monoclinic CdSbO2Cl [P21/c] / DFT (r2SCAN) / calculated density 5.43 g cm⁻³ / energy relative to the most stable decomposition products -6 meV/atom / cohesive energy 3.51 eV atom⁻¹